Na2Te (Fm-3m) was studied in r²SCAN, where its unit-cell volume equals 383.5 Å³ and its number of formula units Z equals 4.
NbTa2W3 (P2/m) was studied in r2SCAN+SOC, where its cell volume V (Z = 1) equals 100.7 Å³.
Sn2Rh3TiZr2Li3Ge (#44) was studied in r2SCAN+rVV10, where its unit-cell volume equals 374.2 Å³ and its number of atoms in the cell equals 24.
CdIr2B2 (#70) was studied in GGA-PBE, where its unit cell volume equals 566.8 Å³, its number of formula units Z equals 8 and its volume per atom equals 14.17 Å³.
Within r²SCAN, osbornite (titanium(III) nitride) is found to have a volume of the conventional unit cell (Z = 4) of 75.83 Å³ and a volume per atom of 9.479 Å³.
SnF2 (tin difluoride) (#129) was studied in r²SCAN, where its unit cell volume (Z = 2) equals 128.2 Å³ and its volume per atom equals 21.37 Å³.
MgCa7Ge16O40 (#8) was studied in r2SCANh, where its volume of the unit cell (Z = 2) equals 1364 Å³.
AlSi2S (#164) was studied in HSE, where its unit cell volume (8 atoms) equals 178.7 Å³.